Simulation summary

| formula | space group | functional | volume of the conventional unit cell [Å³] | number of atoms in the cell |
|---|---|---|---|---|
| CsCuSe | P63/mmc | r²SCAN | 170.8 | 6 |